orthorhombic ScTe2 (scandium telluride) in No. 63 by r2SCAN+rVV10 => absorption cross section per unit volume of a small sphere in water from 400 to 700 nm 12 μm²/μm³, absorption cross section per unit volume of a small sphere in water from 700 to 1350 nm 4.1 μm²/μm³
orthorhombic LaAs2 (lanthanum arsenide) in No. 64 by r2SCAN+rVV10 => absorption cross section per unit volume of a small sphere in water from 400 to 700 nm 19 μm²/μm³, absorption cross section per unit volume of a small sphere in water from 700 to 1350 nm 6.3 μm²/μm³
TaRu2Zn in P4/mmm by r²SCAN => absorption cross section per unit volume of a small sphere in water from 400 to 700 nm 7.7 μm²/μm³, absorption cross section per unit volume of a small sphere in water from 700 to 1350 nm 5.4 μm²/μm³
Nb3VMn2 in P4/mmm by r²SCAN => absorption cross section per unit volume of a small sphere in water from 400 to 700 nm 9.0 μm²/μm³, absorption cross section per unit volume of a small sphere in water from 700 to 1350 nm 3.7 μm²/μm³
monoclinic YSc3Zr2N6 (yttrium scandium zirconium nitride) in No. 12 by r²SCAN => absorption cross section per unit volume of a small sphere in water from 400 to 700 nm 9.8 μm²/μm³, absorption cross section per unit volume of a small sphere in water from 700 to 1350 nm 34 μm²/μm³
tetragonal ZrCo2Ge2 (zirconium cobalt germanide) in No. 139 by r²SCAN => absorption cross section per unit volume of a small sphere in water from 400 to 700 nm 13 μm²/μm³, absorption cross section per unit volume of a small sphere in water from 700 to 1350 nm 7.1 μm²/μm³
orthorhombic PdCu5Si2 (palladium copper silicide) in No. 71 by r²SCAN => absorption cross section per unit volume of a small sphere in water from 400 to 700 nm 19 μm²/μm³, absorption cross section per unit volume of a small sphere in water from 700 to 1350 nm 4.8 μm²/μm³
tetragonal W-Rh-Zn compound W2Rh3Zn in No. 123 by r²SCAN => absorption cross section per unit volume of a small sphere in water from 400 to 700 nm 9.8 μm²/μm³, absorption cross section per unit volume of a small sphere in water from 700 to 1350 nm 4.2 μm²/μm³
tetragonal Sc4PSe3 in No. 139 by r²SCAN => absorption cross section per unit volume of a small sphere in water from 400 to 700 nm 17 μm²/μm³, absorption cross section per unit volume of a small sphere in water from 700 to 1350 nm 21 μm²/μm³
tetragonal Ti-Co compound Ti2Co3 in No. 139 by r²SCAN => absorption cross section per unit volume of a small sphere in water from 400 to 700 nm 8.1 μm²/μm³, absorption cross section per unit volume of a small sphere in water from 700 to 1350 nm 5.1 μm²/μm³
trigonal BaGa2H2 (barium gallium hydride) in No. 164 by r²SCAN => absorption cross section per unit volume of a small sphere in water from 400 to 700 nm 10 μm²/μm³, absorption cross section per unit volume of a small sphere in water from 700 to 1350 nm 2.9 μm²/μm³
Sr2CaZnN in P4/mmm by r2SCAN+rVV10 => absorption cross section per unit volume of a small sphere in water from 400 to 700 nm 18 μm²/μm³, absorption cross section per unit volume of a small sphere in water from 700 to 1350 nm 16 μm²/μm³
monoclinic La6IrP2S3 in No. 12 by r2SCAN+rVV10 => absorption cross section per unit volume of a small sphere in water from 400 to 700 nm 9.0 μm²/μm³, absorption cross section per unit volume of a small sphere in water from 700 to 1350 nm 16 μm²/μm³
monoclinic La-Ag-Zn compound La5Ag5Zn2 in No. 12 by r²SCAN => absorption cross section per unit volume of a small sphere in water from 400 to 700 nm 31 μm²/μm³, absorption cross section per unit volume of a small sphere in water from 700 to 1350 nm 4.7 μm²/μm³
ZrRuPtIn in F-43m by r²SCAN => absorption cross section per unit volume of a small sphere in water from 400 to 700 nm 10 μm²/μm³, absorption cross section per unit volume of a small sphere in water from 700 to 1350 nm 5.4 μm²/μm³
orthorhombic Ni3B (nickel boride) in No. 63 by r²SCAN => absorption cross section per unit volume of a small sphere in water from 400 to 700 nm 22 μm²/μm³, absorption cross section per unit volume of a small sphere in water from 700 to 1350 nm 4.3 μm²/μm³
monoclinic Y4AsPS2 in No. 10 by r²SCAN => absorption cross section per unit volume of a small sphere in water from 400 to 700 nm 8.6 μm²/μm³, absorption cross section per unit volume of a small sphere in water from 700 to 1350 nm 31 μm²/μm³
La2NiPt3Sn4 in P-4m2 by r²SCAN => absorption cross section per unit volume of a small sphere in water from 400 to 700 nm 20 μm²/μm³, absorption cross section per unit volume of a small sphere in water from 700 to 1350 nm 7.4 μm²/μm³
La9Ru4In5 in I4/mmm by r²SCAN => absorption cross section per unit volume of a small sphere in water from 400 to 700 nm 13 μm²/μm³, absorption cross section per unit volume of a small sphere in water from 700 to 1350 nm 5.8 μm²/μm³
cubic Y-Pd-Sn compound YPd4Sn12 in No. 204 by r²SCAN => absorption cross section per unit volume of a small sphere in water from 400 to 700 nm 12 μm²/μm³, absorption cross section per unit volume of a small sphere in water from 700 to 1350 nm 3.3 μm²/μm³
YbAuAl in Pnma by r²SCAN => absorption cross section per unit volume of a small sphere in water from 400 to 700 nm 20 μm²/μm³, absorption cross section per unit volume of a small sphere in water from 700 to 1350 nm 5.2 μm²/μm³
monoclinic Ta4Pd3Te16 (tantalum palladium telluride) in No. 12 by r2SCAN+rVV10 => absorption cross section per unit volume of a small sphere in water from 400 to 700 nm 16 μm²/μm³, absorption cross section per unit volume of a small sphere in water from 700 to 1350 nm 5.0 μm²/μm³
orthorhombic SrPd3O6 (strontium palladium oxide) in No. 65 by r²SCAN => absorption cross section per unit volume of a small sphere in water from 400 to 700 nm 15 μm²/μm³, absorption cross section per unit volume of a small sphere in water from 700 to 1350 nm 3.3 μm²/μm³
cubic Zr-Fe-Ga compound ZrFe4Ga in No. 216 by r²SCAN => absorption cross section per unit volume of a small sphere in water from 400 to 700 nm 14 μm²/μm³, absorption cross section per unit volume of a small sphere in water from 700 to 1350 nm 4.9 μm²/μm³
tetragonal Au-Ga-Bi compound Au5GaBi in No. 123 by r²SCAN => absorption cross section per unit volume of a small sphere in water from 400 to 700 nm 18 μm²/μm³, absorption cross section per unit volume of a small sphere in water from 700 to 1350 nm 2.8 μm²/μm³
hexagonal Ba-Rh-Cu compound BaRh3Cu2 in No. 191 by r²SCAN => absorption cross section per unit volume of a small sphere in water from 400 to 700 nm 18 μm²/μm³, absorption cross section per unit volume of a small sphere in water from 700 to 1350 nm 4.0 μm²/μm³
hexagonal CaPd6Sb4 (calcium palladium antimonide) in No. 187 by r²SCAN => absorption cross section per unit volume of a small sphere in water from 400 to 700 nm 23 μm²/μm³, absorption cross section per unit volume of a small sphere in water from 700 to 1350 nm 5.9 μm²/μm³
orthorhombic Ta-W-Mo compound Ta3W3Mo2 in No. 71 by r²SCAN => absorption cross section per unit volume of a small sphere in water from 400 to 700 nm 12 μm²/μm³, absorption cross section per unit volume of a small sphere in water from 700 to 1350 nm 4.3 μm²/μm³
tetragonal Zr-Pd-Pt compound ZrPd6Pt2 in No. 136 by r²SCAN => absorption cross section per unit volume of a small sphere in water from 400 to 700 nm 13 μm²/μm³, absorption cross section per unit volume of a small sphere in water from 700 to 1350 nm 4.5 μm²/μm³
monoclinic Pt-Cu-In compound Pt8Cu2In in No. 12 by r²SCAN => absorption cross section per unit volume of a small sphere in water from 400 to 700 nm 13 μm²/μm³, absorption cross section per unit volume of a small sphere in water from 700 to 1350 nm 2.9 μm²/μm³
V6IrGa in Pm-3 by r²SCAN => absorption cross section per unit volume of a small sphere in water from 400 to 700 nm 10 μm²/μm³, absorption cross section per unit volume of a small sphere in water from 700 to 1350 nm 2.9 μm²/μm³
tetragonal La-Sc-Mg compound La3ScMg2 in No. 123 by r²SCAN => absorption cross section per unit volume of a small sphere in water from 400 to 700 nm 19 μm²/μm³, absorption cross section per unit volume of a small sphere in water from 700 to 1350 nm 5.1 μm²/μm³